When Mg<sub>3</sub>Te<sub>2</sub>Se [Cc, No. 9] is calculated with r2SCAN+rVV10, the isochoric heat capacity (50 K) is 51.6 J/(mol K), the isochoric heat capacity (100 K) is 92.4 J/(mol K), the isochoric heat capacity (200 K) is 129.0 J/(mol K), the isochoric heat capacity (298 K) is 139.2 J/(mol K), the isochoric heat capacity (600 K) is 147.0 J/(mol K) and the isochoric heat capacity (1000 K) is 148.8 J/(mol K).
We ran r2SCAN+rVV10 on C<sub>12</sub>H<sub>10</sub>Cl<sub>2</sub>HgN<sub>2</sub>O<sub>4</sub> [P-1, No. 2] and found that its isochoric heat capacity (50 K) is 96 J/(mol K), its isochoric heat capacity (100 K) is 170 J/(mol K), its isochoric heat capacity (200 K) is 254 J/(mol K), its isochoric heat capacity (298 K) is 329 J/(mol K), its isochoric heat capacity (600 K) is 508 J/(mol K) and its isochoric heat capacity (1000 K) is 626 J/(mol K).
When Ag<sub>2</sub>TeCl<sub>6</sub> [R-3, No. 148] is calculated with r2SCAN+rVV10, the isochoric heat capacity (50 K) is 103.5 J/(mol K), the isochoric heat capacity (100 K) is 165.6 J/(mol K), the isochoric heat capacity (200 K) is 205.2 J/(mol K), the isochoric heat capacity (298 K) is 215.1 J/(mol K), the isochoric heat capacity (600 K) is 222.3 J/(mol K) and the isochoric heat capacity (1000 K) is 223.2 J/(mol K).
Measurements on UO3 (phase not stated) find a heat capacity of 81.56 J/(mol K) (298 K). When high-pressure UO<sub>3</sub> is calculated with r²SCAN, the isochoric heat capacity (50 K) is 15.6 J/(mol K), the isochoric heat capacity (100 K) is 38.0 J/(mol K), the isochoric heat capacity (200 K) is 65.6 J/(mol K), the isochoric heat capacity (298 K) is 78.8 J/(mol K), the isochoric heat capacity (600 K) is 93.2 J/(mol K) and the isochoric heat capacity (1000 K) is 97.2 J/(mol K).
We ran r²SCAN on double perovskite Gd<sub>2</sub>ZnTiO<sub>6</sub> and found that its isochoric heat capacity (50 K) is 35 J/(mol K), its isochoric heat capacity (100 K) is 87 J/(mol K), its isochoric heat capacity (200 K) is 163 J/(mol K), its isochoric heat capacity (298 K) is 200 J/(mol K), its isochoric heat capacity (600 K) is 235 J/(mol K) and its isochoric heat capacity (1000 K) is 244 J/(mol K).
When Ti3NiAl2N [Fd-3m] is calculated with r²SCAN, the isochoric heat capacity (50 K) is 12.6 J/(mol K), the isochoric heat capacity (100 K) is 57.4 J/(mol K), the isochoric heat capacity (200 K) is 119.0 J/(mol K), the isochoric heat capacity (298 K) is 144.9 J/(mol K), the isochoric heat capacity (600 K) is 165.9 J/(mol K) and the isochoric heat capacity (1000 K) is 171.5 J/(mol K).
When Sn<sub>3</sub>F<sub>8</sub> [P2<sub>1</sub>/c, No. 14] is calculated with r2SCAN+rVV10, the isochoric heat capacity (50 K) is 67 J/(mol K), the isochoric heat capacity (100 K) is 139 J/(mol K), the isochoric heat capacity (200 K) is 209 J/(mol K), the isochoric heat capacity (298 K) is 239 J/(mol K), the isochoric heat capacity (600 K) is 264 J/(mol K) and the isochoric heat capacity (1000 K) is 271 J/(mol K).
When LaZn<sub>3</sub>As<sub>3</sub> [Pnma, No. 62] is calculated with r²SCAN, the isochoric heat capacity (50 K) is 66.5 J/(mol K), the isochoric heat capacity (100 K) is 125.3 J/(mol K), the isochoric heat capacity (200 K) is 159.6 J/(mol K), the isochoric heat capacity (298 K) is 167.3 J/(mol K), the isochoric heat capacity (600 K) is 172.9 J/(mol K) and the isochoric heat capacity (1000 K) is 173.6 J/(mol K).
When BaRuIrO<sub>6</sub> [P312, No. 149] is calculated with r²SCAN, the isochoric heat capacity (50 K) is 36.9 J/(mol K), the isochoric heat capacity (100 K) is 74.7 J/(mol K), the isochoric heat capacity (200 K) is 135.9 J/(mol K), the isochoric heat capacity (298 K) is 171.9 J/(mol K), the isochoric heat capacity (600 K) is 207.9 J/(mol K) and the isochoric heat capacity (1000 K) is 218.7 J/(mol K).
When Cs3InS3 [C2/m] is calculated with r2SCAN+rVV10, the isochoric heat capacity (50 K) is 91.7 J/(mol K), the isochoric heat capacity (100 K) is 132.3 J/(mol K), the isochoric heat capacity (200 K) is 158.9 J/(mol K), the isochoric heat capacity (298 K) is 167.3 J/(mol K), the isochoric heat capacity (600 K) is 172.9 J/(mol K) and the isochoric heat capacity (1000 K) is 173.6 J/(mol K).
We ran r²SCAN on PuPO<sub>4</sub> monazite and found that its isochoric heat capacity (50 K) is 21.0 J/(mol K), its isochoric heat capacity (100 K) is 48.0 J/(mol K), its isochoric heat capacity (200 K) is 81.0 J/(mol K), its isochoric heat capacity (298 K) is 101.4 J/(mol K), its isochoric heat capacity (600 K) is 130.8 J/(mol K) and its isochoric heat capacity (1000 K) is 142.2 J/(mol K).
When Ba<sub>2</sub>RhTaO<sub>6</sub> [P6<sub>3</sub>/mmc, No. 194] is calculated with r²SCAN, the isochoric heat capacity (50 K) is 42 J/(mol K), the isochoric heat capacity (100 K) is 97 J/(mol K), the isochoric heat capacity (200 K) is 165 J/(mol K), the isochoric heat capacity (298 K) is 199 J/(mol K), the isochoric heat capacity (600 K) is 234 J/(mol K) and the isochoric heat capacity (1000 K) is 244 J/(mol K).
When Zn<sub>2</sub>SnGeN<sub>4</sub> [I-4, No. 82] is calculated with r²SCAN, the isochoric heat capacity (50 K) is 22.4 J/(mol K), the isochoric heat capacity (100 K) is 62.4 J/(mol K), the isochoric heat capacity (200 K) is 113.6 J/(mol K), the isochoric heat capacity (298 K) is 146.4 J/(mol K), the isochoric heat capacity (600 K) is 182.4 J/(mol K) and the isochoric heat capacity (1000 K) is 192.8 J/(mol K).
We ran r2SCAN+U+rVV10 on Fe(NH<sub>3</sub>)<sub>2</sub>C<sub>2</sub>O<sub>4</sub> [C2/c, No. 15] and found that its isochoric heat capacity (50 K) is 38 J/(mol K), its isochoric heat capacity (100 K) is 87 J/(mol K), its isochoric heat capacity (200 K) is 148 J/(mol K), its isochoric heat capacity (298 K) is 186 J/(mol K), its isochoric heat capacity (600 K) is 253 J/(mol K) and its isochoric heat capacity (1000 K) is 298 J/(mol K).
We ran r²SCAN on SmRuSi [P4/nmm, No. 129] and found that its isochoric heat capacity (50 K) is 21.6 J/(mol K), its isochoric heat capacity (100 K) is 43.2 J/(mol K), its isochoric heat capacity (200 K) is 62.1 J/(mol K), its isochoric heat capacity (298 K) is 68.4 J/(mol K), its isochoric heat capacity (600 K) is 73.2 J/(mol K) and its isochoric heat capacity (1000 K) is 74.1 J/(mol K).
We ran r²SCAN on Sc<sub>2</sub>GeO<sub>5</sub> [C2/c, No. 15] and found that its isochoric heat capacity (50 K) is 13.6 J/(mol K), its isochoric heat capacity (100 K) is 50.4 J/(mol K), its isochoric heat capacity (200 K) is 112.0 J/(mol K), its isochoric heat capacity (298 K) is 145.6 J/(mol K), its isochoric heat capacity (600 K) is 182.4 J/(mol K) and its isochoric heat capacity (1000 K) is 192.8 J/(mol K).